First-principles data

Compound, Symmetry, Method, Unit cell volume [Å³], Number of formula units Z
cubic intermetallic AgSn2, #225, PET-OMat-S (machine-learned potential), 313.4, 4